When Ir₂Sc₃Mg (P4/mmm, No. 123) is calculated with PBEsol, the unit cell volume is 113.7 Å³ and the number of atoms in the cell is 6.

When BaRbSb (P6₃/mmc, No. 194) is calculated with r2SCAN+rVV10, the volume of the unit cell is 237.5 Å³, the number of atoms in the cell is 6 and the volume per atom is 39.59 Å³.

We ran r2SCAN on NbSnS₂ (P6₃/mmc, No. 194) and found that its cell volume (8 atoms) is 168.6 Å³.

When CrCsH₄ (C2/m, No. 12) is calculated with r2SCAN, the cell volume V is 373.0 Å³, the number of atoms in the cell is 24 and the volume per atom is 15.54 Å³.

We ran r2SCAN+U on SnFeMg₃₀O₃₂ (P4/mmm, No. 123) and found that its unit cell volume (Z = 1) is 615.0 Å³.

When ZrHfSr₂O₆ (I4/m, No. 87) is calculated with revPBE, the unit cell volume is 287.1 Å³ and the number of atoms in the cell is 20.

When CdAsSe₃ (R3̄, No. 148) is calculated with optB88-vdW, the cell volume V (hexagonal axes, Z = 6) is 777.5 Å³.

When lacunar spinel V₄GaSe₈ (F4̄3m, No. 216) is calculated with PBE, the cell volume V (Z = 4) is 1073 Å³.

When ZnCd₃Te₄ (P4̄3m, No. 215) is calculated with r2SCAN+rVV10, the unit cell volume is 273.4 Å³, the number of formula units Z is 1 and the volume per atom is 34.17 Å³.

When LaYNb2O8 (I-4) is calculated with PBEsol, the volume of the conventional unit cell is 311.1 Å³, the number of formula units Z is 2 and the volume per atom is 12.96 Å³.

We ran r2SCAN+D4 on Pt₃GeC₃₂S₁₆F₄₈ (P1̄, No. 2) and found that its cell volume is 1445 Å³ and its number of formula units Z is 1.

When Mg₃YLa₁₂ (P4/mmm, No. 123) is calculated with r2SCAN, the cell volume is 560.6 Å³, the number of formula units Z is 1 and the volume per atom is 35.04 Å³.

When SnMgBa₄ (P4/mmm, No. 123) is calculated with N12, the unit-cell volume (Z = 1) is 282.5 Å³.

When Co3Pt5 (P4/mmm) is calculated with PBEsol, the unit-cell volume (8 atoms) is 107.7 Å³ and the volume per atom is 13.46 Å³.

When Ca₂TlCsBr₆ (Fm3̄m, No. 225) is calculated with HSEsol, the volume of the conventional unit cell (Z = 4) is 1420 Å³.

We ran SevenNet-0 (machine-learned potential) on CuSbAs₂ (I4̄2d, No. 122) and found that its unit cell volume is 400.5 Å³ and its number of formula units Z is 4.

We ran PBE on GeSb2SeTe3 (Imm2) and found that its conventional cell volume (Z = 2) is 445.0 Å³.

We ran r2SCAN+rVV10 on PtY₂Se₄ (P4₂/n, No. 86) and found that its volume of the unit cell is 688.8 Å³ and its number of atoms in the cell is 28.

When VSrKS₄ (P2₁, No. 4) is calculated with PBE, the unit cell volume is 390.6 Å³, the number of formula units Z is 2 and the volume per atom is 27.90 Å³.

We ran r2SCAN on InLi₃Cs₂O₄ (Ccce, No. 68) and found that its volume of the unit cell is 643.6 Å³ and its number of formula units Z is 4.

When C₁₀H₆N₄O₄ (Fmmm, No. 69) is calculated with rVV10, the cell volume (Z = 4) is 918.2 Å³ and the volume per atom is 9.564 Å³.

We ran PBEsol on TaB (Pnma) and found that its unit cell volume is 88.92 Å³, its number of formula units Z is 4 and its volume per atom is 11.11 Å³.

We ran r2SCAN on CdSrAsF (P4/nmm, No. 129) and found that its cell volume V is 169.4 Å³ and its number of formula units Z is 2.

When nickel monosilicide (C2/m, No. 12) is calculated with r2SCAN, the conventional cell volume is 189.7 Å³ and the number of atoms in the cell is 16.

We ran HSE06 on Au₂Mn (Immm, No. 71) and found that its volume of the conventional unit cell is 102.8 Å³ and its number of formula units Z is 2.

We ran optB88-vdW on WVSiN (Pmm2) and found that its conventional cell volume is 49.39 Å³ and its number of formula units Z is 1.

When Pd2VMo2Se10 (P-3m1) is calculated with rVV10, the cell volume is 322.4 Å³, the number of formula units Z is 1 and the volume per atom is 21.50 Å³.

When spinel zinc chromite is calculated with r2SCAN+rVV10, the volume of the unit cell (Z = 8) is 570.6 Å³.

When Ga₂Pd₅Fe (Pbam, No. 55) is calculated with r2SCAN, the cell volume is 230.7 Å³ and the number of formula units Z is 2.

When Zn₂CaN₂ (P3̄m1, No. 164) is calculated with PET-OMAD-S (machine-learned potential), the volume of the unit cell (Z = 1) is 60.29 Å³ and the volume per atom is 12.06 Å³.

We ran MEAM (force field) on PdV (Pmma, No. 51) and found that its unit-cell volume is 57.43 Å³, its number of atoms in the cell is 4 and its volume per atom is 14.36 Å³.

We ran MS2 on HgBaS₂ (Pmc2₁, No. 26) and found that its conventional cell volume is 449.6 Å³, its number of formula units Z is 4 and its volume per atom is 28.10 Å³.